Compound  Symmetry  Case  Method  Remark  Result
Sc2GeTe4  C2/m  Mg incorporated on the Sc sublattice, in the growth limit that most favours this defect  r²SCAN+rVV10 with HSE06 band edges  -  E_form (EF at midgap) 0.01 eV
CoNi2Pt  I-4m2  -  r2SCAN  -  avg. Im ε_inter for λ from 800 to 2500 nm 44
PdNi4Cu4(001)  I4/mmm  film thickness 3.5 Å  optPBE-vdW  doubtful  electronic density of states near the Fermi level (within about 0.2 eV) 0.952 states/eV per atom; DOS spin polarization near EF -52.33 %
ScCu  Cmcm  -  r2SCAN  -  D(EF) 0.81 per eV per atom
Sc2MgCoC  P4/mmm  -  r2SCAN  -  Sc 3d orbital occupancy per atom 2.0; mean energy of the filled scandium 3d states measured from the Fermi level -1.93 eV; Co 3d orbital occupancy per atom 7.7; mean energy of the filled cobalt 3d states measured from the Fermi level -2.61 eV; C 2p orbital occupancy per atom 3.5; mean energy of the filled carbon 2p states measured from the Fermi level -3.90 eV
Sr2La2O5  Cmce  holes in the valence band  r²SCAN + SOC  -  S (600 K, doping 1e+18 cm⁻³) 743 μV K⁻¹; S (600 K, doping 1e+19 cm⁻³) 545 μV K⁻¹; S (600 K, doping 1e+20 cm⁻³) 349 μV K⁻¹; S (600 K, doping 1e+21 cm⁻³) 164 μV K⁻¹
Ca3Ir4Ge4  I-43m  -  r2SCAN  -  shear elastic modulus 45 GPa; modulus of elasticity in tension 121 GPa
Ba3BN3  P4/mmm  electrons  r²SCAN + SOC  The undoped crystal's own electrons and holes change the coefficient by 10 μV/K or more up to 10¹⁹ per cm³ at 900 K, and the second set's often at heavier doping and lower temperature too. Those values hang on the gap, and on giving electrons and holes the same relaxation time. r2SCAN usually makes a gap too narrow. HSE06 gives these bands a gap of 1.31 eV  S (900 K, doping 1e+18 cm⁻³) -306 μV K⁻¹; S (900 K, doping 1e+19 cm⁻³) -365 μV K⁻¹; S (900 K, doping 1e+20 cm⁻³) -196 μV K⁻¹; S (900 K, doping 1e+21 cm⁻³) -109 μV K⁻¹
Tl2FeSnF6  Pmmn  -  r²SCAN+U shifted to the HSE06 gap  -  na(589 nm) 1.95; refractive index n along [010] at λ = 589 nm 1.93; refractive index along the c axis at 589 nm 1.85
MgHf2In3  P2/m  -  r2SCAN  -  computed bandgap 0.00 eV
CsCeCuS3  Cmcm  600 K  r²SCAN+rVV10  -  frequency below which phonons contribute 50% of κL 48 cm-1; frequency below which phonons contribute 90% of κL 137 cm-1
SrBe3O4  P-62c  Cl incorporated on the O sublattice, Wyckoff position 2d (2/3, 1/3, 0.25), most favorable growth conditions for the defect  r²SCAN with HSE06 band edges  -  E_form (EF at midgap) 1.25 eV